Computed values

* PrTm3S6 in P21/m: r²SCAN electronic permittivity 6.34, ionic permittivity 8.97, refractive index 2.52, birefringence 0.037, reflectance below the gap 0.186, electronic polarisability 35.2 Å³ per formula unit
* rhombohedral SrFeTi(PO4)3 in R3c: HSE06 electronic permittivity 3.16, refractive index 1.78, birefringence 0.030, reflectance below the gap 0.078, electronic polarisability 23.6 Å³ per formula unit
* PtScTaO6 in P42nm: r²SCAN electronic permittivity 6.10, ionic permittivity 12.6, refractive index 2.47, birefringence 0.172, reflectance below the gap 0.179, electronic polarisability 15.6 Å³ per formula unit
* delafossite AgCrO2: r²SCAN+U and HSE06 electronic permittivity 5.93, ionic permittivity 3.32, refractive index 2.44, birefringence 0.110, reflectance below the gap 0.175, electronic polarisability 7.14 Å³ per formula unit
* monoclinic Mn2WO5 in C2/c: r²SCAN+U and HSE06 (remark: has imaginary modes) electronic permittivity 4.99, refractive index 2.23, birefringence 0.103, reflectance below the gap 0.146, electronic polarisability 12.9 Å³ per formula unit, highest polar longitudinal frequency 775 cm-1
* monoclinic Sb4O2TeSeS2 in Cm: HSE06+D3 electronic permittivity 10.89, lowest optical vibration at Γ -30 cm⁻¹, highest vibration at Γ, with the longitudinal shift 641 cm⁻¹, birefringence within the layers 0.627
* rhombohedral AgNbO3 in R3c: r²SCAN electronic permittivity 6.18
* NASICON CuTi2(PO4)3: r²SCAN (remark: has imaginary modes) electronic permittivity 4.70, refractive index 2.17, birefringence 0.388, reflectance below the gap 0.136, electronic polarisability 29.2 Å³ per formula unit, highest polar longitudinal frequency 1234 cm-1
* tetragonal Sr2Zn3As2O2 in I4/mmm: HSE06 electronic permittivity 7.66, refractive index 2.77, birefringence 0.239, reflectance below the gap 0.220, electronic polarisability 26.0 Å³ per formula unit
* rhombohedral SrS2O6 in R-3: r²SCAN electronic permittivity 2.77, lowest optical vibration at Γ 51 cm⁻¹, highest vibration at Γ, with the longitudinal shift 1310 cm⁻¹
* MgCr2O4 in Fd-3m: PBEsol+U electronic permittivity 4.63, ionic permittivity 4.63, refractive index 2.15, birefringence 0.000, reflectance below the gap 0.134, electronic polarisability 9.48 Å³ per formula unit; vs expt.: refractive index = 2 (picrochromite, cubic, at 589 nm)
* orthorhombic Ca2ZnO3 in Cmc21: HSE06 electronic permittivity 3.18, refractive index 1.78, birefringence 0.020, reflectance below the gap 0.079, electronic polarisability 8.85 Å³ per formula unit